DFT results

| crystal | symmetry | theory | result |
|---|---|---|---|
| lithium cerium scandium selenide Li$_2$CeSc$_2$Se$_6$ | C2/m, #12 | r2SCAN | effective hole mass along the ab-plane normal 0.67 m_0; hole effective mass along a 1.8 m_0; hole effective mass along b 2.0 m_0 |
| olivine-type LiMgAsO$_4$ | - | r2SCAN | hole effective mass along b 1.8 m_0; hole effective mass along a 3.7 m_0; c-axis hole effective mass 7.6 m_0 |
| Ca2MnGeO6 | P21/c | r²SCAN+U | effective mass of holes at 4° to the ab-plane normal 4.1 m_0; hole effective mass at 4° from the a axis 4.3 m_0; hole effective mass along b 6.2 m_0 |
| ordered CsLiTe$_{0.5}$Se$_{0.5}$ | P4mm, #99 | r²SCAN+rVV10 | m$_h$* (ab plane) 0.87 m_0; c-axis hole effective mass 4.2 m_0 |
| indium oxide chloride | Pmmn, #59 | r²SCAN+rVV10 | hole effective mass along b 0.74 m_0; hole effective mass along a 2.9 m_0; c-axis hole effective mass 15 m_0 |
| Ca$_2$LuSbO$_6$ | R$\bar{3}$, #148 | r2SCAN | m$_h$* (ab plane) 2.0 m_0; c-axis hole effective mass 2.0 m_0 |
| EuBi(PO4)2 | I-4m2 | r2SCAN | m$_h$* (ab plane) 1.0 m_0; c-axis hole effective mass 5.7 m_0 |
| C$_{14}$H$_{20}$O$_5$ | P2$_1$, #4 | r²SCAN+rVV10 | hole effective mass along b 17 m_0 |
| lead cerium fluoride PbCeF$_6$ | P2/c, #13 | r2SCAN | hole effective mass at 15° from the a axis 0.90 m_0; hole effective mass along b 1.3 m_0; effective mass of holes at 15° to the ab-plane normal 3.8 m_0 |
| BaAg$_2$GeSe$_2$S$_2$ | C2, #5 | r²SCAN+rVV10 | hole effective mass along b 0.35 m_0; hole effective mass at 18° from the c axis 0.36 m_0; hole effective mass at 18 degrees from the direction perpendicular to the bc plane 0.74 m_0 |
| (NH$_3$OH)Cl | P2$_1$/c, #14 | r²SCAN+rVV10 | hole effective mass at 2 degrees from the direction perpendicular to the bc plane 1.5 m_0; hole effective mass at 2° from the c axis 3.9 m_0; hole effective mass along b 8.9 m_0 |
| Ba2CuTeO6 | C2/m, monoclinic | r2SCAN | hole effective mass along a 2.0 m_0; hole effective mass along b 4.9 m_0; effective hole mass along the ab-plane normal 31 m_0 |
| C$_4$H$_5$FO$_2$ | P2$_1$/c, #14 | r²SCAN+rVV10 | hole effective mass at 10 degrees from the direction perpendicular to the bc plane 5.5 m_0; hole effective mass along b 6.8 m_0; hole effective mass at 10° from the c axis 15 m_0 |
| rubidium titanium oxide Rb$_2$Ti$_3$O$_7$ | P2$_1$/m, #11 | r2SCAN | hole effective mass along b 4.3 m_0; hole effective mass at 5 degrees from the direction perpendicular to the bc plane 16 m_0 |
| Ce4NpO10 | I4/mmm | r2SCAN | m$_h$* (ab plane) 4.3 m_0 |
| lithium dysprosium yttrium sulfide Li$_4$Dy$_3$YS$_8$ | R$\bar{3}$m, #166 | r2SCAN | m$_h$* (ab plane) 2.2 m_0; c-axis hole effective mass 0.45 m_0 |
| NaFe$_2$(SO$_3$)$_2$(OH)·H$_2$O | P$\bar{1}$, #2 | r²SCAN+U+rVV10 | hole mass along an axis tilted 4° from [111] 10 m_0 |
| sodium rhodium titanium sulfide Na$_3$RhTi$_2$S$_6$ | C2/m, #12 | r2SCAN | c-axis hole effective mass 0.82 m_0; effective hole mass m$_h$ along the reciprocal axis a* 1.9 m_0; hole effective mass along b 2.4 m_0 |
| Tl2Cr2GeS6 | C2/m | r2SCAN | effective hole mass along the ab-plane normal 0.27 m_0; hole effective mass along a 1.7 m_0; hole effective mass along b 3.5 m_0 |
| H2TeCl6 | C2/c | r²SCAN+rVV10 | effective mass of holes at 9° to the ab-plane normal 2.1 m_0; hole effective mass at 9° from the a axis 2.6 m_0; hole effective mass along b 4.0 m_0 |
| IrAsP | P21 | r2SCAN | hole effective mass at 18 degrees from the direction perpendicular to the bc plane 1.2 m_0; hole effective mass perpendicular to that direction 0.27 m_0 |
| C10H20N2NiS4 | P21/c | r²SCAN+rVV10 | hole effective mass along a 4.2 m_0 |
| K$_2$Cu$_2$GeBr$_6$ | C2/m, #12 | r²SCAN+rVV10 | hole mass along an axis tilted 11° from [10$\bar{1}$] 1.4 m_0; hole effective mass along b 1.8 m_0; hole mass along an axis tilted 23° from [101] 3.6 m_0 |
| Tb$_4$N$_2$Se$_3$ | C2/m, #12 | r2SCAN | effective mass of holes at 7° to the ab-plane normal 0.35 m_0; hole effective mass along b 1.2 m_0; hole effective mass at 7° from the a axis 3.2 m_0 |